{"formula": "orthorhombic VRuIr", "sg": "Cmcm", "xc": "DFT (r2SCAN)", "permittivity at 633 nm (ε1)": 8.0, "permittivity at 633 nm (ε2)": 42}
{"formula": "tetragonal Y5SnTe4", "sg": "I4/m", "xc": "r2SCAN+rVV10", "permittivity at 633 nm (ε1)": 6.0, "permittivity at 633 nm (ε2)": 7.2}
{"formula": "rhombohedral CaHf4Se8", "sg": "R-3m", "xc": "r2SCAN+rVV10", "permittivity at 633 nm (ε1)": 9.0, "permittivity at 633 nm (ε2)": 0.49}
{"formula": "hexagonal LaPt3Zn2", "sg": "P6/mmm", "xc": "DFT (r2SCAN)", "permittivity at 633 nm (ε1)": -2.3, "permittivity at 633 nm (ε2)": 18}
{"formula": "orthorhombic Pd8AlGe2", "sg": "Immm", "xc": "DFT (r2SCAN)", "permittivity at 633 nm (ε1)": -6.6, "permittivity at 633 nm (ε2)": 22}
{"formula": "tetragonal Zr5Co4Ru", "sg": "P4/mmm", "xc": "DFT (r2SCAN)", "permittivity at 633 nm (ε1)": 8.1, "permittivity at 633 nm (ε2)": 17}
{"formula": "orthorhombic La4Pd3Au", "sg": "Pmm2", "xc": "DFT (r2SCAN)", "permittivity at 633 nm (ε1)": -0.95, "permittivity at 633 nm (ε2)": 14}
{"formula": "LaMg9Zn3", "sg": "C2/m", "xc": "DFT (r2SCAN)", "permittivity at 633 nm (ε1)": -23, "permittivity at 633 nm (ε2)": 23}